First-principles data

With r2SCAN shifted to the HSE06 gap, we obtain for CdHfGeO$_{5}$ in C2/c, monoclinic a refractive index at 589 nm (at 5° from a) of 1.91, a refractive index at 589 nm (nearly perpendicular to the ab plane) of 1.94 and a refractive index at 589 nm (along b) of 1.96. Calculations on Zn$_{2}$V$_{3}$O$_{8}$ in C2/m, monoclinic with r2SCAN+U shifted to the HSE06 gap yield a refractive index at 589 nm (at 12° from a) of 2.22, a refractive index at 589 nm (along b) of 2.37 and a refractive index at 589 nm (at 25° from c) of 2.66. Calculations on Sr$_{2}$ZnBiAs in Cmc2$_{1}$, orthorhombic with r2SCAN shifted to the HSE06 gap+SOC yield a refractive index at 589 nm (along a) of 3.86, a refractive index at 589 nm (along b) of 3.80 and a refractive index at 589 nm (along c) of 3.95. With r2SCAN shifted to the HSE06 gap, we obtain for AgIn(SO$_{4}$)$_{2}$ in C2/m, monoclinic a refractive index at 589 nm (along b) of 1.67, a refractive index at 589 nm (at 29° from a) of 1.67 and a refractive index at 589 nm (at 29° from c) of 1.70. Calculations on NaBa$_{3}$Eu$_{3}$Si$_{6}$O$_{20}$ in Ama2, orthorhombic with r2SCAN shifted to the HSE06 gap yield a refractive index at 589 nm (along a) of 1.66, a refractive index at 589 nm (along b) of 1.66 and a refractive index at 589 nm (along c) of 1.67. With r2SCAN+rVV10 shifted to the HSE06 gap, we obtain for Rb2IrCl4F2 in C2/m a refractive index at 589 nm (nearly perpendicular to the bc plane) of 1.38, a refractive index at 589 nm (at 9° from c) of 1.73 and a refractive index at 589 nm (along b) of 1.75. Calculations on BaCa$_{6}$O(PO$_{4}$)$_{4}$ in R$\bar{3}$m, rhombohedral with r2SCAN shifted to the HSE06 gap yield a refractive index at 589 nm (across c) of 1.70 and a refractive index at 589 nm (along c) of 1.69. With r2SCAN+U+rVV10 shifted to the HSE06 gap, we obtain for MnIn2Cl2F2 in C2/m a refractive index at 589 nm (at 48° from c) of 2.09, a refractive index at 589 nm (at 31° from a) of 2.31 and a refractive index at 589 nm (along b) of 2.47. Calculations on double perovskite CaFeTi$_{2}$O$_{6}$ with r2SCAN+U shifted to the HSE06 gap yield a refractive index at 589 nm (across c) of 2.55 and a refractive index at 589 nm (along c) of 2.60. Calculations on Ca$_{3}$MgSn$_{2}$ in Ibam, orthorhombic with r2SCAN shifted to the HSE06 gap yield a refractive index at 589 nm (along a) of 4.74, a refractive index at 589 nm (along b) of 5.58 and a refractive index at 589 nm (along c) of 3.70. Calculations on NaBiCu$_{2}$O$_{4}$ in P4/nmm, tetragonal with r2SCAN shifted to the HSE06 gap yield a refractive index at 589 nm (across c) of 2.64 and a refractive index at 589 nm (along c) of 2.03. With r2SCAN+rVV10 shifted to the HSE06 gap, we obtain for C$_{11}$H$_{18}$Cl$_{2}$N$_{4}$OZn in P$\bar{1}$, triclinic a refractive index at 589 nm (at 45° from b) of 1.63, a refractive index at 589 nm (at 39° from c) of 1.71 and a refractive index at 589 nm (nearly perpendicular to the bc plane) of 1.79. With r2SCAN+rVV10 shifted to the HSE06 gap, we obtain for K$_{2}$AgLaBr$_{6}$ in P2$_{1}$/c, monoclinic a refractive index at 589 nm (at 25° from a) of 1.86, a refractive index at 589 nm (at 57° from c) of 1.87 and a refractive index at 589 nm (along b) of 1.87. Calculations on CaYCuS3 in Pnma with r2SCAN shifted to the HSE06 gap yield a refractive index at 589 nm (along a) of 2.63, a refractive index at 589 nm (along b) of 2.64 and a refractive index at 589 nm (along c) of 2.58. Calculations on FrBiSe2 in R-3m with r2SCAN shifted to the HSE06 gap+SOC yield a refractive index at 589 nm (across c) of 3.95 and a refractive index at 589 nm (along c) of 3.42. Calculations on K3ReS4 in Cmc21 with r2SCAN+rVV10 shifted to the HSE06 gap yield a refractive index at 589 nm (along a) of 1.40, a refractive index at 589 nm (along b) of 1.48 and a refractive index at 589 nm (along c) of 1.52. With r2SCAN shifted to the HSE06 gap, we obtain for KSc$_{2}$InS$_{4}$ in P$\bar{6}$m2, hexagonal a refractive index at 589 nm (across c) of 2.90 and a refractive index at 589 nm (along c) of 2.86. With r2SCAN shifted to the HSE06 gap, we obtain for Np$_{2}$H$_{2}$TeS in P$\bar{3}$m1, trigonal a refractive index at 589 nm (across c) of 2.70 and a refractive index at 589 nm (along c) of 3.46. With r2SCAN shifted to the HSE06 gap, we obtain for Sr$_{2}$LaNbO$_{6}$ in C2/m, monoclinic a refractive index at 589 nm (along b) of 2.05, a refractive index at 589 nm (at 14° from a) of 2.06 and a refractive index at 589 nm (at 48° from c) of 2.08. With r2SCAN shifted to the HSE06 gap, we obtain for RbTl2F8 in C2/m a refractive index at 589 nm (along b) of 1.63, a refractive index at 589 nm (at 30° from a) of 1.67 and a refractive index at 589 nm (at 26° from c) of 1.89. With r2SCAN+rVV10 shifted to the HSE06 gap, we obtain for In3SnBr5 in P212121 a refractive index at 589 nm (along a) of 2.81, a refractive index at 589 nm (along b) of 2.73 and a refractive index at 589 nm (along c) of 2.85. Calculations on CrRhCl$_{6}$ in C2, monoclinic with r2SCAN+U+rVV10 shifted to the HSE06 gap yield a refractive index at 589 nm (perpendicular to the ab plane) of 2.12, a refractive index at 589 nm (along a) of 2.26 and a refractive index at 589 nm (along b) of 2.27. With r2SCAN shifted to the HSE06 gap, we obtain for K$_{2}$SrP$_{2}$O$_{7}$ in P2$_{1}$/c, monoclinic a refractive index at 589 nm (at 24° from c) of 1.56, a refractive index at 589 nm (along b) of 1.57 and a refractive index at 589 nm (at 39° from a) of 1.58. Calculations on BiGaTe in Pm, monoclinic with r2SCAN shifted to the HSE06 gap+SOC yield a refractive index at 589 nm (along b) of 3.79, a refractive index at 589 nm (at 32° from c) of 3.78 and a refractive index at 589 nm (at 49° from a) of 4.00. With r2SCAN+rVV10 shifted to the HSE06 gap, we obtain for TlSrNbS4 in P21/m a refractive index at 589 nm (along b) of 2.58, a refractive index at 589 nm (along c) of 2.58 and a refractive index at 589 nm (perpendicular to the bc plane) of 2.60. With r2SCAN+rVV10 shifted to the HSE06 gap, we obtain for C$_{8}$H$_{12}$Br$_{2}$Se in C2/c, monoclinic a refractive index at 589 nm (at 19° from c) of 1.74, a refractive index at 589 nm (along b) of 1.94 and a refractive index at 589 nm (at 13° from a) of 2.02. With r2SCAN shifted to the HSE06 gap, we obtain for Y$_{6}$CmO$_{12}$ in R$\bar{3}$, rhombohedral a refractive index at 589 nm (across c) of 2.51 and a refractive index at 589 nm (along c) of 2.45. With r2SCAN+rVV10 shifted to the HSE06 gap, we obtain for PtGa2Cl8 in C2/m a refractive index at 589 nm (at 31° from c) of 1.77, a refractive index at 589 nm (along b) of 1.81 and a refractive index at 589 nm (at 36° from a) of 1.94. With r2SCAN+rVV10 shifted to the HSE06 gap, we obtain for Sr$_{3}$SbP in P2$_{1}$/c, monoclinic a refractive index at 589 nm (along b) of 3.69, a refractive index at 589 nm (at 24° from c) of 3.76 and a refractive index at 589 nm (at 15° from a) of 4.12. With r2SCAN shifted to the HSE06 gap+SOC, we obtain for BaUHfS6 in P-31c a refractive index at 589 nm (across c) of 2.93 and a refractive index at 589 nm (along c) of 2.63. Calculations on SrCu$_{4}$TiO(PO$_{4}$)$_{4}$ in P42$_{1}$2, tetragonal with r2SCAN shifted to the HSE06 gap yield a refractive index at 589 nm (across c) of 1.80 and a refractive index at 589 nm (along c) of 1.81. With r2SCAN+rVV10 shifted to the HSE06 gap, we obtain for ZnN2H4Te in P21 a refractive index at 589 nm (perpendicular to the ab plane) of 2.08, a refractive index at 589 nm (along b) of 2.30 and a refractive index at 589 nm (along a) of 2.38.